Computed values

chalcopyrite BeSiP2 by a model fitted to full electron-phonon transport (PBEsol, on bands fitted to HSE06's, with spin-orbit coupling) => maximum p-type power factor (direction-averaged, from a model fitted to full matrix elements) 49 μW/(cm K²)